Simulation summary

rubidium aluminum sulfide (RbAlS2) (C2/c, monoclinic) / GGA-PBEsol / absorption index k at 193 nm: 1.580
Ag2CrO2 (P-3m1) / HSE (remark: without LO-TO splitting) / top zone-centre optical mode: 598 cm^-1
Mg-Ir-Cu compound Mg3IrCu (Cmcm, orthorhombic) / r²SCAN / elastic modulus c11: 172 GPa / elastic modulus c12: 65.1 GPa / elastic modulus c13: 22.3 GPa / elastic modulus c22: 73.1 GPa / elastic modulus c23: 64.5 GPa / elastic modulus c33: 173 GPa
film of Ga2AsP(100) (P-4m2) [zincblende (110)] on ZnV2O6(001) (C2/m) / r2SCAN+rVV10 with HSE06 band edges / hole barrier from Ga2AsP into ZnV2O6: 2.31 eV / electron barrier from ZnV2O6 into Ga2AsP: 0.488 eV
Cs3TlZn2Br8 (P-3m1) / r2SCAN+rVV10 / in-plane electron effective mass m*ab: 0.32 m₀ / electron mass parallel to the c-axis: 4.0 m₀
strontium europium niobium oxide (SrEuNb4O12) (Amm2, orthorhombic) / r²SCAN / cell volume per atom: 13.7 Å³ per atom
tungsten oxide (WO3) (P63cm, hexagonal) / r²SCAN / K/G: 2.19 / longitudinal speed of sound: 5.60 km/s / transverse elastic wave velocity vt: 2.98 km/s / average sound velocity: 3.33 km/s / ΘD: 401 K / glass limit of κ_lat: 1.1 W/mK [lab value: WO3 (phase not stated): Debye temperature = 380 K (1 to 55 K, calorimetric, heat capacity)]
antiperovskite Sr3SbN (Pm-3m) / r2SCAN+rVV10 and r2SCAN / αe: 0.922 / polaronic binding energy of a conduction electron: 31 meV / polaron-renormalized electron effective mass: 0.32 m₀ / hole polaron coupling constant (Froehlich alpha): 1.05 / hole polaron stabilization energy: 35 meV / hole effective mass including the polaron correction: 0.47 m₀
La2NiGe3 (Fmmm) / r²SCAN / cell volume per atom: 22.3 Å³ per atom
CuAu2Br6 (P21/c) / r2SCAN+rVV10 / electronic density of states at the Fermi level N(EF): 0.064 per eV per atom
strontium lanthanum arsenide (SrLa2As3) (P-3m1, trigonal) / r2SCAN+rVV10 / reflectance at 450 nm: 26 % / reflectance at 550 nm: 21 % / reflectance at 633 nm: 24 % / reflectance at 650 nm: 25 %
Sr-Cu-Ga compound Sr3Cu2Ga7 (R-3m, rhombohedral) / r²SCAN / elastic modulus c11: 107 GPa / elastic modulus c12: 32.1 GPa / elastic modulus c13: 36.4 GPa / elastic modulus c33: 114 GPa / elastic modulus c44: 44.0 GPa / elastic modulus c14: -5.2 GPa
Pd-Ag-Au compound Pd2AgAu5 (Pbam, orthorhombic) / r²SCAN / average atomic basin volume of palladium from Bader analysis: 15.6 Å³ / average atomic basin volume of silver from Bader analysis: 15.0 Å³ / average atomic basin volume of gold from Bader analysis: 17.6 Å³
RhCoNi2Cu2 (Cm) / GGA-PBEsol / DOS within ~0.2 eV of EF: 1.096 states/eV per atom / electron spin polarization in an energy window around EF: -47.02 % / maximum atom-resolved spin moment: 1.697 μB
strontium lanthanum oxide (Sr21La6O26) (Immm, orthorhombic) / r²SCAN / reflectance difference between polarizations at 555 nm: 5 points
indium gallium bromide (In4GaBr5) (I4/m, tetragonal) / r2SCAN+rVV10 / average atomic basin volume of indium from Bader analysis: 31.5 Å³ / average atomic basin volume of gallium from Bader analysis: 23.5 Å³ / average atomic basin volume of bromine from Bader analysis: 37.4 Å³
C12H7N2O7Pr (Cc, monoclinic) / r2SCAN+rVV10 / formation enthalpy: -0.74 eV atom⁻¹
Ca-In-Ga-Sn compound CaIn2GaSn (Cmcm, orthorhombic) / r²SCAN / EFG tensor eigenvalue Vzz for Ca: -0.54 ×10²¹ V/m² / asymmetry parameter η of the Ca EFG tensor: 1 / Ca quadrupolar coupling constant CQ (absolute value): 0.536 MHz / highest pure quadrupole resonance frequency of calcium: 0.103 MHz / EFG tensor eigenvalue Vzz for In: 6.32 ×10²¹ V/m² / asymmetry parameter η of the In EFG tensor: 0.11
Ti-Cu-Bi compound TiCuBi (Pmma, orthorhombic) / r2SCAN+rVV10 / Bader partial charge averaged over Ti sites: 1.30 e / Bader partial charge averaged over Cu sites: -0.84 e / Bader partial charge averaged over Bi sites: -0.46 e
Sr-Ag-Ga compound Sr6Ag5Ga (Immm, orthorhombic) / r²SCAN / reflectance at 450 nm: 50 % / reflectance at 550 nm: 40 % / reflectance at 633 nm: 41 % / reflectance at 650 nm: 43 %
C6HfSi3Ta2 (P3m1, trigonal) / MACE-MPA-0 (machine-learned potential) / frequency of the lowest Γ-point optical mode (negative values denote imaginary frequencies): 36.70 cm^-1
Hf-Cu-Bi compound HfCuBi (I4/mmm, tetragonal) / r2SCAN+rVV10 / N(EF) including spin-orbit coupling: 0.43 per eV per atom
GeSc4Se3 (P2/c, monoclinic), biaxially strained by -1% in the (001) plane / r²SCAN / unit-cell parameter a: 6.672 Å / b lattice parameter: 7.695 Å / unit cell dimension c: 6.755 Å / density ρ: 4.961 g/cm^3 / average nearest-neighbor distance: 2.678 Å / shortest Sc–neighbor distance in the first coordination shell: 2.637 Å
tantalum rhodium phosphide (TaRhP) (Pnma, orthorhombic) / r²SCAN / ωp: 3.18 eV / RMS Fermi velocity: 3.07 ×10⁵ m/s / electrical resistivity times electron MFP: 16.1 ×10⁻¹⁶ Ω m² / minimum plasma frequency: 3.07 eV / max. plasma freq.: 3.28 eV / figure of merit ρλ along the optimal transport axis: 15.0 ×10⁻¹⁶ Ω m²
Cs2HBO2 (Cmc21) / r²SCAN / hole effective mass along b: 9.7 m₀ / mh* along c: 10 m₀
As2PSY4 (P2/m, monoclinic) / r²SCAN / elastic modulus c11: 166 GPa / elastic modulus c12: 42.8 GPa / elastic modulus c13: 55.5 GPa / elastic modulus c22: 165 GPa / elastic modulus c23: 55.7 GPa / elastic modulus c33: 151 GPa
HgSe3TeZn3 (Pm, monoclinic) / HSE / calculated band gap: 1.31 eV
chromium vanadium molybdenum oxide (CrVMoO7) (P-1, triclinic), (010) face / the study of adsorption in HSE06 (starting from r2SCAN's structures) / ΔE_H* (HSE06): -0.52 eV
Sr-Ca-Zn compound Sr3Ca4Zn (P4/mmm, tetragonal) / r²SCAN / d ln M/d ln V: -0.57 / incompressibility K: 17.1 GPa
strontium palladium antimonide (SrPd2Sb) (R-3m, rhombohedral) / GGA-PBEsol / frequency of the lowest Γ-point optical mode (negative values denote imaginary frequencies): 61.19 cm^-1 / phonon-limited in-plane resistivity ρab at 300 K: 14.94 uOhm cm / c-axis resistivity due to electron-phonon scattering at 300 K: 174.6 uOhm cm / EPC constant λ: 0.396 / average distance an electron travels between collisions at 300 K: 7.455 nm
ZrAl3-type InPd3 / r²SCAN / electron-phonon coupling parameter λep: 0.08 / relative contribution of the three lowest phonon branches to λ: 27 % / superconducting transition temperature: 0.00 K / anisotropic Tc: 0.00 K / electronic specific heat coefficient γ including electron-phonon enhancement: 1.6 mJ/(K² mol of formula units) / density of states at the Fermi level for both spins: 0.16 per eV per atom
calcium cobalt nickel germanide (CaCoNiGe2) (I-4m2, tetragonal), biaxially strained by -3% in the (001) plane / r²SCAN / magnetic moment per atom: 0.18 μ_B/atom